Calculated properties

Na<sub>6</sub>WO<sub>8</sub> in No. 227; r²SCAN; magnetic moment per formula unit 0.00 μB
silver copper gallium selenide AgCuGa<sub>2</sub>Se<sub>4</sub> in No. 82; HSE; total magnetic moment per formula unit 0.00 μB
Li<sub>7</sub>N<sub>2</sub>F in No. 166; r²SCAN; total magnetic moment per formula unit 0.00 μB
Zr<sub>2</sub>AsSe in No. 166; r²SCAN; total spin moment per formula unit 0.00 μB